Computed values

Compound & Symmetry & Functional & Result \\
\hline
hexagonal PdSrSb & P63/mmc, hexagonal & HSE03+SOC & conventional cell volume (Z = 2) 164.5 Å³ \\
triclinic Co2B2O3Se3 & P1, triclinic & r²SCAN+rVV10 & unit cell volume 1183 Å³; number of formula units Z 8 \\
tetragonal GaCd4Ni5 & P4/m, tetragonal & PET-OMat-S (machine-learned potential) & unit cell volume 146.9 Å³; number of atoms in the cell 10 \\
tetragonal Au2Mg2Ca & I4/mmm, tetragonal & r2SCAN & unit-cell volume (Z = 2) 222.4 Å³ \\
tetragonal BaRbTeF & P4/nmm, tetragonal & PET-MAD-S 1.6+D3(BJ) (machine-learned potential) & conventional cell volume 254.2 Å³; number of formula units Z 2; volume per atom 31.77 Å³ \\
cubic ZnMg2Li & Fm-3m, cubic & PET-OMAD-S (machine-learned potential) & conventional cell volume (16 atoms) 281.6 Å³ \\
Fr2MnV2O6Br2 & Cmm2 & r²SCAN+U & cell volume V 601.4 Å³; number of formula units Z 2 \\
rhombohedral AgLaO2 & R-3m, rhombohedral & LDA & unit cell volume (hexagonal axes, Z = 3) 224.6 Å³ \\
CaTiO3 & R-3 & PBEsol+U & cell volume V (hexagonal axes) 364.5 Å³; number of formula units Z 6 \\
rock-salt MnO & Fm-3m & r²SCAN+U & volume of the unit cell 87.60 Å³; number of formula units Z 4; volume per atom 10.95 Å³ \\
MgIn2SeSTe2 & P1 & LDA & unit cell volume (Z = 1) 204.2 Å³; volume per atom 29.17 Å³ \\
orthorhombic Mn3Nb2TaC & Fdd2, orthorhombic & r2SCAN & unit cell volume (Z = 16) 1592 Å³ \\
cubic CoTlCl3 & Pm-3m, cubic & r²SCAN+U+rVV10 & unit cell volume 114.9 Å³; number of atoms in the cell 5; volume per atom 22.99 Å³ \\
ScAlO3 perovskite & Pnma & LDA & unit cell volume 179.6 Å³; number of formula units Z 4 \\
trigonal GaScYN3 & P3m1, trigonal & PBEsol & unit-cell volume 69.59 Å³; number of formula units Z 1 \\
triclinic Pb3Cu2GeAs6 & P1, triclinic & PBEsol & unit-cell volume (Z = 1) 307.7 Å³ \\
orthorhombic Pb2TlPt3Yb3 & Amm2, orthorhombic & r2SCAN & unit-cell volume (Z = 2) 405.9 Å³ \\
trigonal Ni2CoTiSb4 & P3m1, trigonal & r²SCAN+rVV10 & unit cell volume 1477 Å³; number of atoms in the cell 80 \\
Nb3Ti2Mo2 & R-3m & r2SCAN & unit-cell volume (hexagonal axes) 354.4 Å³; number of atoms in the cell 21 \\
hexagonal CuZr4C2S & P-6m2, hexagonal & r2SCAN & conventional cell volume (8 atoms) 126.5 Å³ \\
La2Ni3ZnGe4 & P-4m2 & r2SCAN & unit cell volume (Z = 1) 175.6 Å³ \\
galena (PbS) & Fm-3m, cubic & vdW-DF3-opt2 & unit cell volume (Z = 4) 211.0 Å³ \\
orthorhombic Ni2La3BaO8 & Amm2, orthorhombic & r²SCAN+U & unit cell volume 382.2 Å³; number of atoms in the cell 28; volume per atom 13.65 Å³ \\
monoclinic MoW2Te6 & C2/m, monoclinic & r²SCAN+rVV10 & cell volume V 469.6 Å³; number of formula units Z 2; volume per atom 26.09 Å³ \\